Calculated properties

PBEsol gives Al1 Ni1 Ru1 in #156 a magnetic moment of 0.06 μB/formula unit. r2SCAN gives Hg1 In1 P1 Se1 in #31 a total magnetic moment of 0.00 μB per formula unit. PBEsol predicts that Nb1 Pd1 Sn1 in #216 (remark: the magnetic order is undecided) has a magnetic moment of 0.46 μB per formula unit. SCAN predicts that Ba2Ag2Te3 in C2/m has a total spin moment of 0.00 μB/formula unit. r2SCAN+rVV10 predicts that Al1 Cu1 Ge1 Te4 in #82 has a total magnetic moment of 0.00 μB per formula unit. r2SCAN predicts that BaLaFe2ON3 in C2/m has a total spin moment per formula unit of 0.00 μB. r2SCAN+rVV10 gives RbCuMoS4 in I-4 a net magnetic moment of 0.00 μB/formula unit. HSE06 gives Hf1 O5 Ti2 in #63 a total spin moment per formula unit of 0.00 μB. r2SCAN predicts that Ga1 Mg2 Ni1 in #194 has a total spin moment of 0.00 μB per formula unit. r2SCAN predicts that Ba1 O2 Sr1 in #166 has a total spin moment of 0.00 μB per formula unit. r2SCAN predicts that Lu2Fe3O7 in Pnnm has a magnetic moment of 0.00 μB/formula unit. HSE06 predicts that Ca1 La1 N1 O3 Si1 in #62 has a total spin moment of 0.00 μB per formula unit. PBEsol gives Fe2 O1 S1 in #12 a total magnetic moment of 0.00 μB/formula unit. r2SCAN predicts that Ni3 Pt2 Th1 in #191 has a net moment per formula unit of 1.16 μB. r2SCAN+rVV10 predicts that Cl3 Cs2 Rb1 in #65 has a total spin moment of 0.00 μB per formula unit. r2SCAN predicts that Al1 La1 O6 Sr1 Ti1 in #146 has a magnetic moment per formula unit of 0.00 μB.